- C12H12AgK5N2O22S4 in P-1: r²SCAN+rVV10 distance to the convex hull 274 meV/atom, atomization energy per atom 4.60 eV/atom, density 2.41 g cm⁻³
- orthorhombic Ti3Bi4O12 in Aea2, No. 41: r2SCAN Ti–O nearest-neighbor distance 1.76 angstrom, Bi–O nearest-neighbor distance 2.19 angstrom
- CaFI/MoS2 van der Waals heterostructure: r²SCAN+rVV10 interlayer binding energy 12.8 meV/Å², interlayer distance 3.62 angstrom, interfacial dipole -0.0883 eV
- Ce4C2I2Br3 in C2/m, No. 12: r²SCAN+rVV10 total magnetic moment per atom 0.02 μB per atom
- FeNi14Rh in Amm2: r2SCAN theoretical band gap E_g 0.00 eV
- Tl2AgPdCl6 in I4/m: r²SCAN+rVV10 average Bader volume of Tl 30.4 Å^3, average Bader volume of Ag 16.1 Å^3, average Bader volume of Pd 13.9 Å^3, average Bader volume of Cl 25.7 Å^3
- C12H11Cl2HgNO3 in P-1, No. 2: r²SCAN+rVV10 n(N 2p) per atom summed over filled states 3.6, occupied N 2p band center relative to the valence band maximum -4.33 eV, n(H 1s) per atom summed over filled states 0.7, occupied H 1s band center relative to the valence band maximum -5.73 eV, n(Hg 5d) per atom summed over filled states 9.9, occupied Hg 5d band center relative to the valence band maximum -5.71 eV
- Zn2SrRb2Se4 in C2/m, No. 12: r²SCAN+rVV10 distance to the convex hull 18 meV/atom, atomization energy per atom 3.37 eV/atom, density 4.50 g cm⁻³